DFT results

We ran r²SCAN+rVV10 on NaIrH2Cl8 (C2/m) and found that its enthalpy of formation is -0.85 eV/atom.

We ran DFT (r2SCAN) on Ni4CuAl5 (P4/mmm) and found that its R(450 nm) is 53 %, its R(550 nm) is 50 %, its R(633 nm) is 37 % and its R(650 nm) is 35 %.